| Compound | Space group | System | Theory | Remark | Result |
|---|---|---|---|---|---|
| CdI2-type VCl2 | P-3m1, no. 164 | - | r2SCAN+U+rVV10 | - | site-averaged V spin moment (incl. induced contributions) 3 μB |
| AgGa5Bi | P4/mmm | - | r2SCAN meta-GGA | - | lightness (L*) 93; CIELAB a* 0.00; CIELAB b* 0.00; CIELAB chroma C* 0.00 |
| Au2InSn | Cm, no. 8 | - | r2SCAN meta-GGA | - | ΔHf -0.12 eV atom⁻¹ |
| Co3Pd | I4/mmm, no. 139 | - | r2SCAN meta-GGA | - | elastic constant C11 239 GPa; elastic constant C12 171 GPa; elastic constant C13 167 GPa; elastic constant C33 280 GPa; elastic constant C44 120 GPa; elastic constant C66 144 GPa |
| face-centered cubic gold(111)/tetragonal tantalum arsenide (001) | - | - | r2SCAN+rVV10 | - | minimum distance across the interface d_min 2.70 Å |
| SrCuSeF | P4/nmm, no. 129 | - | PET-OMAD-S (machine-learned potential) | - | C44 32.38 GPa; Poisson's ratio (Hill) 0.296; longitudinal acoustic velocity (polycrystalline average) 4.200 km/s; aggregate shear-wave velocity VS 2.261 km/s; ΘD (elastic) 289.2 K |
| Zr2PtZn | Amm2 | - | r2SCAN meta-GGA | metallic, and in good metals electrons carry most of the heat | Pugh's ductility index (B/G) 2.85; longitudinal speed of sound 4.63 km/s; transverse sound velocity 2.26 km/s; average elastic wave velocity vm 2.54 km/s; θ_Debye 284 K; minimal lattice thermal conductivity (k_min) 0.72 W m⁻¹ K⁻¹ |
| Mg3IrH5 | C2, no. 5 | - | r2SCAN meta-GGA | - | electron effective mass m* along a direction tilted 2° from the reciprocal axis a* 0.37 m_e; electron effective mass along [010] 0.58 m_e; electron effective mass me* at 2° from c 0.83 m_e |
| ordered KNa0.5Li0.5ZnSe2 | C222, no. 21 | same cell size and shape as K2NaLiZn2Te4 | r2SCAN meta-GGA | - | lowest ω_opt(Γ) (< 0 if imaginary) -31.17 cm^-1; mean high-frequency relative permittivity 4.456; n∞ (orientational average) 2.111 |
| Y4CPSe2 | P2/m, no. 10 | - | r2SCAN meta-GGA | - | reflectance (λ = 450 nm) 27 %; reflectance (λ = 550 nm) 31 %; reflectance (λ = 633 nm) 29 %; reflectance (λ = 650 nm) 28 % |
| amorphous Mg64Si36 oxynitride with 17% N | - | - | r2SCAN meta-GGA | a learned potential made the glass | formation energy per atom -2.559 eV atom⁻¹ |
| NaGdTi2O6 | Pmn21, no. 31 | - | r2SCAN meta-GGA | - | 300 K effective density of valence-band states NV 6.7e+20 cm⁻³; ΔE to next VB (same spin) 0.00 eV; separation of the valence-band edges of the two spin channels 0.02 eV |